Computed values

[r2SCAN+D4] CoTa2O6 (No. 136): local spin moment on Co = 2.57 μ_B